compound	symmetry	theory	lowest ω_opt(Γ) (< 0 if imaginary) [1/cm]
OsFrF6	R-3	DFT (r2SCAN)	54.66
Sn2PbHgS3Se	Pm	DFT (PBEsol)	35.10